Calculated properties

Within r2SCAN+rVV10, C4H13N3NiO6V2 [P-1, #2] is found to have a net magnetisation M of the isolated layer of 2 μB per formula unit, a vertical distance between the top and bottom atoms of a layer of 10.07 Å, an interlayer d-spacing of the bulk of 9.50 Å and a minimum interlayer atom–atom distance of 2.03 Å.

Y6C2O [C2/m, #12] was studied in r2SCAN+rVV10, where its net magnetisation M of the isolated layer equals 3.34 μB per formula unit, its vertical distance between the top and bottom atoms of a layer equals 2.84 Å, its lattice strain on going from bulk to free-standing monolayer equals -1.1 %, its interlayer d-spacing of the bulk equals 5.95 Å and its minimum interlayer atom–atom distance equals 3.81 Å.